| compound | symmetry | theory | magnetization M [μB/atom] |
|---|---|---|---|
| Na2NiSiO4 | Pc, #7 | r²SCAN+U | 0.00 |